First-principles data

Task: estimate the PBEsol+DMFT result for Ni2HfY (P4/mmm, No. 123) (at the lattice parameters of YHfIr2).
Answer: electronic heat capacity coefficient γ 7.844 mJ/(mol K²)

Q: What does PBEsol+DMFT give for TiSe2 (R3m, No. 160) (at a pressure of 0.5 GPa)?
A: The electronic heat capacity coefficient γ is 2.049 mJ/(mol K²).

Q: What does PBEsol+DMFT give for ordered CoSi0.75Ge1.25 (P-43m, No. 215)?
A: The electronic heat capacity coefficient γ is 2.379 mJ/(mol K²).

Task: estimate the PBEsol+DMFT result for MgCo2AsP (Fmm2).
Answer: electronic heat capacity coefficient γ 9.495 mJ/(mol K²)

Q: What does PBEsol+DMFT give for RuCuAl2 (Fm-3m)?
A: The electronic heat capacity coefficient γ is 3.960 mJ/(mol K²).

Task: estimate the PBEsol+DMFT result for SnPdAg (F-43m, No. 216).
Answer: electronic heat capacity coefficient γ 2.985 mJ/(mol K²)

Task: estimate the PBEsol+DMFT result for the (10-10) surface of FeCo5 (P-3m1) (6.8 Å film).
Answer: electronic heat capacity coefficient γ 108.42 mJ/(mol K²)

Q: What does PBEsol+DMFT give for CrV2B6 (P6/mmm, No. 191)?
A: The electronic heat capacity coefficient γ is 17.145 mJ/(mol K²).

Task: estimate the PBEsol+DMFT result for CoFeTiSi (I-4m2, No. 119).
Answer: electronic heat capacity coefficient γ 22.944 mJ/(mol K²)

Q: What does PBEsol+DMFT give for SnVSe4 (C2/m, No. 12)?
A: The electronic heat capacity coefficient γ is 14.490 mJ/(mol K²).

Task: estimate the PBEsol+DMFT result for Rh3ScB2 (P6/mmm, No. 191).
Answer: electronic heat capacity coefficient γ 6.036 mJ/(mol K²)

Q: What does PBEsol+DMFT give for W4TaMo (Cmmm, No. 65)?
A: The electronic heat capacity coefficient γ is 5.898 mJ/(mol K²).

Task: estimate the PBEsol+DMFT result for MoW2NbSi8 (Cmmm, No. 65).
Answer: electronic heat capacity coefficient γ 7.31 mJ/(mol K²)

Q: What does PBEsol+DMFT give for epsilon carbide (Fe3C)?
A: The electronic heat capacity coefficient γ is 47.00 mJ/(mol K²).
Experiment gives Fe3C (Pnma) a Sommerfeld coefficient of 6.24 mJ/(mol K²).

Task: estimate the PBEsol+DMFT result for Ir2Cr (Cmcm, No. 63).
Answer: electronic heat capacity coefficient γ 5.811 mJ/(mol K²)

Q: What does PBEsol+DMFT give for InTi2Hf (Pmmm, No. 47)?
A: The electronic heat capacity coefficient γ is 15.064 mJ/(mol K²).

Task: estimate the PBEsol+DMFT result for AlW2MoN4 (P3m1, No. 156).
Answer: electronic heat capacity coefficient γ 13.600 mJ/(mol K²)

Q: What does PBEsol+DMFT give for MgSc2Pd3 (P4/mmm) (+2.4% uniaxial strain along [110])?
A: The electronic heat capacity coefficient γ is 6.876 mJ/(mol K²).

Q: What does PBEsol+DMFT give for Co6Ti4ScMg (I4/mmm, No. 139) (at a pressure of 5 GPa)?
A: The electronic heat capacity coefficient γ is 37.33 mJ/(mol K²).

Q: What does PBEsol+DMFT give for AuFe4Zr (F-43m, No. 216) (-0.5% (001) biaxial strain)?
A: The electronic heat capacity coefficient γ is 191.40 mJ/(mol K²).

Q: What does PBEsol+DMFT give for the (0001) surface plane of Cu3Pd3Pt (R-3, No. 148) (thickness t = 8.7 Å)?
A: The electronic heat capacity coefficient γ is 16.023 mJ/(mol K²).

Task: estimate the PBEsol+DMFT result for spinel Ti2MgO4.
Answer: electronic heat capacity coefficient γ 20.237 mJ/(mol K²)

Q: What does PBEsol+DMFT give for L12-ordered CoNi3 (+0.8% (001) biaxial strain)?
A: The electronic heat capacity coefficient γ is 108.60 mJ/(mol K²).

Q: What does PBEsol+DMFT give for TiAu4 (I4/m) (-1.5% uniaxial strain along [100])?
A: The electronic heat capacity coefficient γ is 9.025 mJ/(mol K²).